Simulation summary

With r2SCAN meta-GGA, we obtain for Sr2PdAgIn4 (Amm2) an energy width ΔE of the hyperbolic window of 0.00 eV and an interband ε2 averaged over 800–2500 nm of 33.
Calculations on Au3In2Bi2 (C2/m) with r2SCAN+rVV10 yield an energy width ΔE of the hyperbolic window of 0.00 eV and an interband ε2 averaged over 800–2500 nm of 72.
With r2SCAN meta-GGA, we obtain for Ba2Ag3Al5 (Ibam) an energy width ΔE of the hyperbolic window of 0.00 eV and an interband ε2 averaged over 800–2500 nm of 39.
Calculations on LaMgAu4Ga2 (R-3m) with r2SCAN meta-GGA yield an energy width ΔE of the hyperbolic window of 0.00 eV and an interband ε2 averaged over 800–2500 nm of 49.
Calculations on Y2MnAl3 (P63/mmc) with r2SCAN meta-GGA yield an energy width ΔE of the hyperbolic window of 0.00 eV and an interband ε2 averaged over 800–2500 nm of 34.
With r2SCAN meta-GGA, we obtain for La2HgC2 (C2/c) an energy width ΔE of the hyperbolic window of 0.00 eV and an interband ε2 averaged over 800–2500 nm of 31.
With r2SCAN meta-GGA, we obtain for Y3Mg3Cu2Au (P-62m) an energy width ΔE of the hyperbolic window of 0.00 eV and an interband ε2 averaged over 800–2500 nm of 36.
With r2SCAN meta-GGA, we obtain for SrGaSn (P-6m2) an energy width ΔE of the hyperbolic window of 0.00 eV and an interband ε2 averaged over 800–2500 nm of 14.
Calculations on La4Rh2Ag5 (P2/m) with r2SCAN meta-GGA yield an energy width ΔE of the hyperbolic window of 0.00 eV and an interband ε2 averaged over 800–2500 nm of 40.
Calculations on Sc2Zn3Al (P63/mmc) with r2SCAN meta-GGA yield an energy width ΔE of the hyperbolic window of 0.00 eV and an interband ε2 averaged over 800–2500 nm of 43.
With r2SCAN meta-GGA, we obtain for Mg2ZrIr3 (Cmmm) an energy width ΔE of the hyperbolic window of 0.00 eV and an interband ε2 averaged over 800–2500 nm of 22.
Calculations on BaIn4Sn2 (Cmmm) with r2SCAN meta-GGA yield an energy width ΔE of the hyperbolic window of 0.00 eV and an interband ε2 averaged over 800–2500 nm of 54.